At the r2SCAN level, orthorhombic RbGaH₃ (space group Imm2) shows a ΔE_hull of 33 meV/atom, a cohesive energy of 2.37 eV per atom and a ρ of 2.66 g/cm^3.

According to r2SCAN, tetragonal Am₂Ti₂O₅S₂ (space group I4/mmm) (remark: One compound that might be among its lowest competing phases, Am10OS14 (structure by analogy, space group I4_1/acd, with 100 atoms in its primitive cell), went uncalculated, so the energy above the hull may be too low) has a ΔE_hull of 0.0 meV/atom.